Calculations on Cu3ZnTe4 (P-43m) with r2SCAN yield a tellurium electric field gradient (EFG) asymmetry parameter of 0.00.
With r2SCAN, we obtain for M-type GdTaO4 (C2/c) a me* of 2.00 m_0.
With r2SCAN, we obtain for the orthorhombic Ni3Pd11Sb2(010) surface (Pmmn) a work function of 4.79 eV.
With r2SCAN+rVV10, we obtain for Er(0001) [P63/mmc]/AlN(0001)A [P63mc] (remark: this method failed a lab check: work of separation) an interface separation energy of 3.56 J m-2.
Calculations on orthorhombic Ca3ZnGa2 (Cmmm) with r2SCAN yield a DOS at EF of 0.49 per eV per atom.
With r2SCAN, we obtain for monoclinic Ca7CuPt2O12 (C2) a closest Cu–O contact distance of 1.98 Å, a closest Pt–O contact distance of 2.01 Å and a closest Ca–O contact distance of 2.27 Å.
Calculations on beta-TaON (P21/c) with optB86b-vdW yield a density ρ of 10.89 g/cm^3 and an energy relative to the most stable decomposition products of -80 meV per atom.
Calculations on the (100) surface of Ti2Ru (I4/mmm) (7.6 Å film) with r2SCAN+rVV10 yield a surface formation energy of 2.92 J m-2.
With r2SCAN, we obtain for phenakite-type BeP2N4 (evaluated at temperature T = 300 K) a third-order force as a percentage of the second-order force for classical thermal displacements of 10, a percent 4-phonon contribution to τ⁻¹ of heat-carrying phonons of 1 and a percentage of lattice thermal conductivity from wave-like tunnelling of 1.
With r2SCAN+U, we obtain for langasite Ba3Co3(TeO6)(PO4)2 an rms displacement of Te along c at 298 K of 0.068 Å, a √⟨u_⊥c²⟩ of Te at 298 K of 0.090 Å, an rms displacement of O along c at 298 K of 0.107 Å and a √⟨u_⊥c²⟩ of O at 298 K of 0.119 Å.
With r2SCAN+rVV10 shifted to the HSE06 gap, we obtain for Na3PaGe2Te6 (C2/m) a calculated optical absorption onset relative to Eg of 0.26 eV, a lowest photon energy with direct absorption coefficient α_dir ≥ 10 μm⁻¹ of 2.14 eV, a direct contribution to the absorption coefficient at 589 nm of 7.0 per μm and a η_max of an ideal 0.5 μm thick solar cell (direct transitions only) of 22.0 %.
Calculations on Ta6SnSb (Pm-3) with r2SCAN yield a L* of 78, a CIELAB a* (+ red, − green) of 1, a b* value of 1 and a chroma in the CIE L*a*b* colour space of 2.
Calculations on the (100) surface of WO3 (Pm-3m) (ending in half a plane of O over WO2, from the bulk band edges) with r2SCAN yield an E_vac − E_VBM of 7.30 eV.
With r2SCAN, we obtain for tetragonal Ba2Pt3InSn4 (P-4m2) a plasma frequency of 4.45 eV, a root-mean-square Fermi velocity of 6.98 ×10⁵ m/s, a figure of merit ρ0λ of 17.7 ×10⁻¹⁶ Ω m², a minimum plasma frequency of 3.22 eV, a maximum Drude plasma frequency of 4.95 eV and a best-axis ρλ of 14.4 ×10⁻¹⁶ Ω m².
Calculations on the monoclinic Ca2MgSi2O7(100) surface (P21/c) (terminated by half a plane of O over Ca, from the bulk band edges) with HSE06 yield an E_vac − E_VBM of 7.26 eV.
Calculations on tetragonal BaLa2CaS5 (I4/mcm) with HSE06 yield a calculated direct band gap of 2.066 eV.